PBEsol+DMFT at 600 K with a fixed double counting run on B2 Fe5 Ta3 (space group P4/mbm), double counting: fixed, kelvin: 600 finished: magnetic-ion contribution to the states at the poorer edge of the DMFT gap (0 if there is no gap or a wide band sets it) = 0.0 %
r2SCAN+rVV10 run on Ag3 Cd2 Fe3 S8 (space group Cc) finished: largest atomic magnetic moment = 3.50 μ_B, J_s = 0.17 T, FM stabilisation energy against the most favourable competing order = -278 meV per magnetic atom
r²SCAN run on Ca2 Pd2 Si1 (space group Fdd2) finished: E_f = -0.8 eV/atom
PET-MAD (on structures that it relaxed, not DFT) run on Ca2 Mg1 Zn2 (space group P4/mbm), (001) face finished: activation energy for dissociative chemisorption of NH3(g) (ML potential energies and geometries) = 0.18 eV, energy barrier for NH3(ads) dissociation from a machine learning force field (MLFF), with structures optimised by the same model = 0.83 eV